DFT results

Q: What does EAM (force field) give for MoCoPt₂ in P4/mmm?
A: The lowest optical phonon frequency at Γ (imaginary shown as negative) is 101.5 cm^-1.

Task: estimate the EAM (force field) result for AgCuAl₃ in I4mm.
Answer: lowest optical phonon frequency at Γ (imaginary shown as negative) 73.05 cm^-1